Computed values

Crystal	Space group	Functional	Result
trigonal BaCaZn2Ga2	P-3m1	r²SCAN	ρλ product along the least favorable axis 27.0 ×10⁻¹⁶ Ω m²
tetragonal CoNi5Pt2	I4/mmm	r²SCAN	ρλ product along the least favorable axis 8.17 ×10⁻¹⁶ Ω m²; degree of transport spin polarisation 35 %
orthorhombic Ca5P9	Fdd2	r²SCAN	ρλ product along the least favorable axis 113 ×10⁻¹⁶ Ω m²
Cs3Au2	Pnma	r²SCAN	ρλ product along the least favorable axis 83.4 ×10⁻¹⁶ Ω m²
tetragonal HfPd5Cu2	I4/mmm	r²SCAN	ρλ product along the least favorable axis 42.0 ×10⁻¹⁶ Ω m²
tetragonal Sr2Zn3In4Al	P-4m2	r²SCAN	ρλ product along the least favorable axis 26.1 ×10⁻¹⁶ Ω m²
rhombohedral Ac2Rh	R-3m	r2SCAN+rVV10	ρλ product along the least favorable axis 22.9 ×10⁻¹⁶ Ω m²; degree of transport spin polarisation -3 %
YIrPO	P4/nmm	r²SCAN	ρλ product along the least favorable axis 604 ×10⁻¹⁶ Ω m²
tetragonal Ta6MoFe	I4/mmm	r²SCAN	ρλ product along the least favorable axis 18.3 ×10⁻¹⁶ Ω m²
rhombohedral MgAg12Zn6	R-3	r²SCAN	ρλ product along the least favorable axis 11.6 ×10⁻¹⁶ Ω m²
orthorhombic CoPt3	Pmm2	r²SCAN	ρλ product along the least favorable axis 9.19 ×10⁻¹⁶ Ω m²; degree of transport spin polarisation 22 %
Y6Bi3As2Te	C2/m	r2SCAN+rVV10	ρλ product along the least favorable axis 50.0 ×10⁻¹⁶ Ω m²
orthorhombic BaIr2Sn4	Pnma	r²SCAN	ρλ product along the least favorable axis 73.2 ×10⁻¹⁶ Ω m²
tetragonal LaIrGeO	P4/nmm	r²SCAN	ρλ product along the least favorable axis 275 ×10⁻¹⁶ Ω m²
CaNi2Al2	P4/nmm	r²SCAN	ρλ product along the least favorable axis 20.6 ×10⁻¹⁶ Ω m²
La2PtAl6	P-3m1	r²SCAN	ρλ product along the least favorable axis 20.4 ×10⁻¹⁶ Ω m²